Computed values

Compound & Symmetry & System & Theory & Remark & Result \\
\hline
Ir1 Mn1 O6 Zn1 & P$\bar{3}$1c & - & r2SCAN+U & - & total magnetic moment per atom 0.00 μB per atom \\
C2 Hf1 Sb2 Ti2 & R$\bar{3}$m & - & r2SCAN & - & rigidity modulus 30 GPa; Young's modulus (Y) 77 GPa \\
Ba1 F6 Ge1 & Fm$\bar{3}$m & - & r2SCAN & - & m*$_{DOS}$ (electrons) 0.64 m0; effective density of states in the conduction band at 300 K 1.3e+19 cm^-3; energy difference between the first and second conduction bands 2.31 eV; hole effective mass 15 m0; hole density-of-states effective mass 38 m0; effective density of states in the valence band at 300 K 6e+21 cm^-3 \\
Ti5Rh2In4 & Pbam & - & r2SCAN & - & interband ε$_2$ averaged over 800–2500 nm 44 \\
Ge2 Mg5 Sr1(103) surface & Immm & - & LDA & - & E$_{surf}$ 0.77 J m⁻² \\
MnV2S6 & C2/m & sheet, 1 layer & optPBE-vdW & doubtful & total magnetic moment per atom 0.11 μB per atom \\
ordered Mg$_{0.5}$Zn$_{1.5}$Zr & P4/mmm & - & r2SCAN & - & volume-normalized absorption cross section of a small nanosphere in water (400–700 nm) 13 μm²/μm³; volume-normalized absorption cross section of a small nanosphere in water (700–1350 nm) 6.2 μm²/μm³ \\
Bi1 Cu2 F4 S2 Sb1 & Amm2 & - & r2SCAN & - & V/N 17.2 A^3/atom \\